First-principles data

- Y4IrSn3 [Pmm2]: r2SCAN meta-GGA width of hyperbolic range 0.00 eV, mean interband ε2 from 800 to 2500 nm 32
- Ca2CoAl4Ge2 [I4/mmm]: r2SCAN meta-GGA mean Bader basin volume (Ca) 14.4 Å³, mean Bader basin volume (Co) 31.6 Å³, mean Bader basin volume (Al) 9.2 Å³, mean Bader basin volume (Ge) 36.1 Å³
- CaFe4(PO4)4 [P-1]: HSE06 hybrid DFT calculated band gap 1.63 eV
- C$_{6}$H$_{13}$N$_{3}$O$_{11}$P$_{2}$Zn$_{2}$ [P-1, no. 2]: HSE06 hybrid DFT calculated band gap 6.08 eV
- PtSi$_{3}$As$_{2}$ [P1, no. 1], missing Pt atom, site 1a: 0 0 0: r2SCAN with HSE06 band edges unpaired electrons (charge 0) 0.00, unpaired electrons (charge -1) 1
- Ba-Ni-Cd compound BaNi$_{2}$Cd [R-3m, no. 166]: rMS-RPBEl density of states within about 0.2 eV of the Fermi level 0.667 states/eV per atom, mean Fermi velocity 4.572 10⁵ m/s
- Nb$_{3}$RuCN$_{3}$ [Pm, no. 6], lattice parameters set to Mo$_{3}$RuCN$_{3}$ values: optB88-vdW density of states within about 0.2 eV of the Fermi level 0.367 states/eV per atom
- thallium aluminum tungsten oxide TlAlW$_{2}$O$_{8}$ [P-3m1, no. 164]: r2SCAN shifted to the HSE06 gap onset of direct absorption at 1 per μm 6.23 eV, calculated onset above band gap 0.13 eV, onset of direct absorption at 10 per μm 6.30 eV, direct absorption at 589 nm 0.00 per μm, efficiency of an ideal solar cell 0.5 μm thick by direct absorption 0.0 %